Computed values

With r2SCAN+rVV10, we obtain for CoSb2Te5 [R-3m] a V/N of 28.2 Å3/atom. Calculations on SrCaZn2O4 [P21/c] with r2SCAN yield a V/N of 12.9 Å3/atom. Calculations on ordered Ga0.5Al0.5N [P4/mmm] (under 3 GPa pressure) with r2SCAN yield a V/N of 8.8 Å3/atom. With r2SCAN, we obtain for ZnSnAsP [I212121] (+2.4% uniaxial strain parallel to [100]) a V/N of 24.1 Å3/atom.